Computed values

compound, space group, case, theory, remark, result
BaMg2P2O8, "P-3, no. 147", "-3% (0001) biaxial strain, out-of-plane dimension fixed", HSE06+BSE, -, binding energy of the lowest direct exciton 1.170 eV; energy of the lowest bright exciton 5.755 eV; refractive index at 589 nm with excitons 1.642
CuSn2, "Pnnm, no. 58", -, LDA, doubtful: it includes the strain energy of another functional's geometry, formation energy 0.04 eV/atom